Calculated properties

AlLaNi₄ [P-6m2]
functional: DFT (r2SCAN)
R(450 nm): 50 %
R(550 nm): 58 %
R(633 nm): 61 %
R(650 nm): 61 %

Ba2SrCaCu [P4/mmm]
functional: DFT (r2SCAN)
R(450 nm): 41 %
R(550 nm): 59 %
R(633 nm): 68 %
R(650 nm): 68 %

Bi₂Mg₆Pd [P-62m]
functional: DFT (r2SCAN)
R(450 nm): 57 %
R(550 nm): 58 %
R(633 nm): 57 %
R(650 nm): 57 %

FeIr₂Ni [I4/mmm]
functional: DFT (r2SCAN)
R(450 nm): 72 %
R(550 nm): 73 %
R(633 nm): 73 %
R(650 nm): 73 %

Ag₃F₂Se [Immm]
functional: DFT (r2SCAN)
R(450 nm): 21 %
R(550 nm): 27 %
R(633 nm): 36 %
R(650 nm): 38 %

Ag₅Y₃Zn₆ [Immm]
functional: DFT (r2SCAN)
R(450 nm): 58 %
R(550 nm): 64 %
R(633 nm): 69 %
R(650 nm): 71 %

O₂Sb₃Sr₇ [I4/mmm]
functional: r²SCAN+rVV10
R(450 nm): 33 %
R(550 nm): 24 %
R(633 nm): 17 %
R(650 nm): 16 %

Ag₂Se₄Te [Pbam]
functional: r²SCAN+rVV10
R(450 nm): 44 %
R(550 nm): 47 %
R(633 nm): 50 %
R(650 nm): 50 %

BiGa₂Mg₅ [I4/mcm]
functional: DFT (r2SCAN)
R(450 nm): 64 %
R(550 nm): 64 %
R(633 nm): 61 %
R(650 nm): 61 %

InPd₂SiSr [P4/nmm]
functional: DFT (r2SCAN)
R(450 nm): 50 %
R(550 nm): 68 %
R(633 nm): 73 %
R(650 nm): 73 %

CuIrTiZn [F-43m]
functional: DFT (r2SCAN)
R(450 nm): 52 %
R(550 nm): 50 %
R(633 nm): 52 %
R(650 nm): 50 %

BaInMgSn₂ [I-4m2]
functional: DFT (r2SCAN)
R(450 nm): 57 %
R(550 nm): 56 %
R(633 nm): 54 %
R(650 nm): 53 %

NiRhPt [Cmcm]
functional: DFT (r2SCAN)
R(450 nm): 69 %
R(550 nm): 72 %
R(633 nm): 73 %
R(650 nm): 74 %

BaPt2Ge [Pmmn]
functional: DFT (r2SCAN)
R(450 nm): 39 %
R(550 nm): 53 %
R(633 nm): 57 %
R(650 nm): 57 %

FeRh₂Zr₃ [P4/mmm]
functional: DFT (r2SCAN)
R(450 nm): 44 %
R(550 nm): 49 %
R(633 nm): 53 %
R(650 nm): 53 %

NiPTe [Pmn2₁]
functional: DFT (r2SCAN)
R(450 nm): 55 %
R(550 nm): 54 %
R(633 nm): 56 %
R(650 nm): 55 %

NiPt₂Rh [I4/mmm]
functional: DFT (r2SCAN)
R(450 nm): 68 %
R(550 nm): 75 %
R(633 nm): 74 %
R(650 nm): 74 %

AlPt₂Sc [Pmmm]
functional: DFT (r2SCAN)
R(450 nm): 39 %
R(550 nm): 55 %
R(633 nm): 60 %
R(650 nm): 61 %

B₄Lu [P4/mbm]
functional: DFT (r2SCAN)
R(450 nm): 33 %
R(550 nm): 35 %
R(633 nm): 40 %
R(650 nm): 42 %

GeRhZn [I4/mmm]
functional: DFT (r2SCAN)
R(450 nm): 52 %
R(550 nm): 53 %
R(633 nm): 49 %
R(650 nm): 48 %

In₃Mg₈Pd₂ [Cmmm]
functional: DFT (r2SCAN)
R(450 nm): 70 %
R(550 nm): 73 %
R(633 nm): 76 %
R(650 nm): 75 %

GaIr₂Sc [Fm-3m]
functional: DFT (r2SCAN)
R(450 nm): 37 %
R(550 nm): 59 %
R(633 nm): 57 %
R(650 nm): 57 %

Al₃Au₂Hf₃Ni [P-62m]
functional: DFT (r2SCAN)
R(450 nm): 51 %
R(550 nm): 54 %
R(633 nm): 52 %
R(650 nm): 52 %

CuPt₃Zn [C2/c]
functional: DFT (r2SCAN)
R(450 nm): 59 %
R(550 nm): 62 %
R(633 nm): 63 %
R(650 nm): 64 %

Cu₂Pd₂Sc [C2/m]
functional: DFT (r2SCAN)
R(450 nm): 50 %
R(550 nm): 50 %
R(633 nm): 49 %
R(650 nm): 50 %

NPtSr [P4/mmm]
functional: DFT (r2SCAN)
R(450 nm): 48 %
R(550 nm): 47 %
R(633 nm): 45 %
R(650 nm): 45 %

LaMg₁₀Sr [Pmmm]
functional: DFT (r2SCAN)
R(450 nm): 71 %
R(550 nm): 68 %
R(633 nm): 69 %
R(650 nm): 70 %

Pt₂Ti [Cmcm]
functional: DFT (r2SCAN)
R(450 nm): 59 %
R(550 nm): 54 %
R(633 nm): 51 %
R(650 nm): 52 %

AgLa₃Ni₈ [R3m]
functional: DFT (r2SCAN)
R(450 nm): 53 %
R(550 nm): 56 %
R(633 nm): 55 %
R(650 nm): 56 %

NNiTi₂ [Cmcm]
functional: DFT (r2SCAN)
R(450 nm): 52 %
R(550 nm): 55 %
R(633 nm): 51 %
R(650 nm): 51 %

AuPd [Pm-3m]
functional: DFT (r2SCAN)
R(450 nm): 52 %
R(550 nm): 61 %
R(633 nm): 66 %
R(650 nm): 67 %

Y2ScZrO [P4/mmm]
functional: DFT (r2SCAN)
R(450 nm): 46 %
R(550 nm): 47 %
R(633 nm): 51 %
R(650 nm): 51 %